Calculated properties

We ran DFT-r2SCAN on Ac2BaN5Np [Immm] and found that its me*[001] is 5.5 m_0, its effective electron mass in the a direction is 7.2 m_0 and its electron effective mass me* along the b direction is 12 m_0.

We ran r2SCAN+rVV10 on C4H6N4O4 [P-1] and found that its electron effective mass at 9° from the normal to the ab plane is 1.4 m_0, its effective mass of electrons at an angle of 13° to [1−10] is 3.6 m_0 and its effective mass of electrons at an angle of 14° to [110] is 4.5 m_0.

We ran DFT-r2SCAN on CaZnAsF [P4/nmm] and found that its electron effective mass in the ab plane is 0.19 m_0 and its me*[001] is 1.7 m_0.

When Ba4Bi2S [I4/mmm] is calculated with r2SCAN+rVV10, the electron effective mass in the ab plane is 0.28 m_0 and the me*[001] is 1.6 m_0.

When Cd3SSe2 [Cc] is calculated with r2SCAN+rVV10, the electron mass 8° off the c-axis is 0.12 m_0, the CB effective mass me* at 8° from the a* direction is 0.12 m_0 and the electron effective mass me* along the b direction is 0.12 m_0.

When Na2Pd3S4 [Fddd] is calculated with DFT-r2SCAN, the electron effective mass me* along the b direction is 0.70 m_0, the me*[001] is 0.74 m_0 and the effective electron mass in the a direction is 2.5 m_0.

We ran DFT-r2SCAN on Ca5Ge2N6 [C2/c] and found that its electron effective mass me* along the b direction is 0.29 m_0, its effective mass of electrons at an angle of 11° to [101] is 0.33 m_0 and its conduction-band effective mass at 21° from the a axis is 0.38 m_0.

We ran DFT-r2SCAN on F8Pb2Pt [C2/m] and found that its electron effective mass me* along the b direction is 0.37 m_0 and its effective electron mass in the a direction is 0.91 m_0.

When CdIn4MnS8 [P-4] is calculated with r2SCAN+rVV10, the electron effective mass in the ab plane is 0.25 m_0 and the me*[001] is 0.27 m_0.

We ran DFT-r2SCAN on Ra2InO3F [P4/nmm] and found that its electron effective mass in the ab plane is 0.27 m_0 and its me*[001] is 0.46 m_0.

We ran r2SCAN+rVV10 on RbGaZrCl6 [P-31c] and found that its electron effective mass in the ab plane is 18 m_0 and its me*[001] is 23 m_0.

When NaO8RbRe2 [C2/m] is calculated with DFT-r2SCAN, the me* along [10−1] is 4.4 m_0, the effective mass of electrons at an angle of 20° to [101] is 5.4 m_0 and the electron effective mass me* along the b direction is 6.9 m_0.

When Tl2UO4 (thallium uranate) [I4/mmm] is calculated with DFT-r2SCAN, the electron effective mass in the ab plane is 12 m_0 and the me*[001] is 18 m_0.

We ran r2SCAN+rVV10 on C18H22N2O6 [C2] and found that its conduction-band effective mass at 3° from the a axis is 15 m_0, its electron effective mass me* along the b direction is 25 m_0 and its electron effective mass at 3° from the normal to the ab plane is 48 m_0.

We ran r2SCAN+U on CsF6ScV [Imma] and found that its electron effective mass me* along the b direction is 1.9 m_0 and its me*[001] is 38 m_0.

When CaFeO14P4V [P1] is calculated with r2SCAN+U, the conduction-band effective mass at 7° from the a axis is 34 m_0.